First-principles data

LaCrO3 (space group Pnma) by DFT-r2SCAN -> unit cell volume (20 atoms) 234.8 Å³, volume per atom 11.74 Å³
MgTi2O5 (space group C2/c) by r2SCAN+U -> unit cell volume (Z = 4) 337.9 Å³
LuZn3 (space group Pnma) by DFT-r2SCAN -> unit cell volume 274.6 Å³, number of atoms in the cell 16
(C2H8N)2(Br2)Br2 (space group Pmna) by r2SCAN+rVV10 -> unit cell volume (52 atoms) 605.8 Å³
Pd8Cu2Al (space group C2/m) by DFT-r2SCAN -> unit cell volume (Z = 2) 312.4 Å³, volume per atom 14.20 Å³
ordered Sc0.75In0.25N (space group Pmmm) by PET-OMat-S+D3(BJ) (machine-learned potential) -> unit cell volume (8 atoms) 92.80 Å³, volume per atom 11.60 Å³
Ru3Pt2CuAl2 (space group P4/mmm) by DFT-PBEsol -> unit cell volume (Z = 1) 108.8 Å³
SnBiSbTe4 (space group P2) by DFT-r2SCAN -> unit cell volume (Z = 2) 499.2 Å³
AuPd2Sn (space group P4/mmm) by N12 (remark: doubtful: it relaxed to a cell whose proportions differ from the given one's by over 8%) -> unit cell volume 66.82 Å³, number of formula units Z 1, volume per atom 16.70 Å³
K3SmGa3B12S12I (space group P6_322) by HSEsol -> unit cell volume 1321 Å³, number of formula units Z 2, volume per atom 20.64 Å³
ordered In0.4Al0.6P0.4As0.6 (space group R3m) by DFT-PBEsol -> unit cell volume (hexagonal axes) 715.1 Å³, number of atoms in the cell 30, volume per atom 23.84 Å³
YSc3AlN5 (space group Cm) by DFT (LDA) -> unit cell volume (Z = 2) 221.8 Å³, volume per atom 11.09 Å³